Simulation summary

Q: What does r2SCAN give for ordered Mg0.5Zn0.5In in R3m?
A: The bulk modulus is 48 GPa.

Q: What does r2SCAN+U shifted to the HSE06 gap give for CeMn2GaO6 in R3?
A: The refractive index at 589 nm (across c) is 2.99 and the refractive index at 589 nm (along c) is 3.74.

Q: What does TM give for Al2BiSbTe4 in P2/m (at 3 GPa)?
A: The volume is 25.4 Å³ per atom.

Task: estimate the PBEsol result for Ba2ScAl3O8 in P3 (remark: doubtful).
Answer: hole mass (harmonic mean over directions) 4.163 m_e

Q: What does r2SCAN+rVV10 give for C32H32Br2N4Pd in P-1?
A: The electron mass (along [110]) is 8.1 m_e.

Q: What does r2SCAN with HSE06's shift give for amorphous Sb0.5S0.28Te0.22 (remark: a learned potential made the glass)?
A: The refractive index at 1550 nm is 4.291.

Task: estimate the r2SCAN+rVV10 result for CsAcSiSe4 in P21/m.
Answer: mean Bader charge (Cs) 0.82 e, mean Bader charge (Ac) 2.03 e, mean Bader charge (Si) 2.25 e and mean Bader charge (Se) -1.28 e

Task: estimate the r2SCAN result for Ag5AuZn2 in Pbam.
Answer: reflectance (450 nm) 66 %, reflectance (550 nm) 75 %, reflectance (633 nm) 89 % and reflectance (650 nm) 90 %